DFT results

r²SCAN gives ScInS$_{3}$ [Cmc2$_{1}$, orthorhombic] a binding energy of a hydrogen-like acceptor of 179.6 meV and a static permittivity that screens a point charge of 11.4.